Simulation summary

r2SCAN predicts that TlSb4F13 (space group I-4) (remark: without LO-TO splitting) has a highest optical phonon frequency at Γ of 577 1/cm.
PET-MAD-S 1.6+D3(BJ) (machine-learned potential) gives C14H30Cl2N4O8 (space group P1) (remark: doubtful: the cell isn't fully relaxed; without LO-TO splitting) a highest optical phonon frequency at Γ of 3454 1/cm.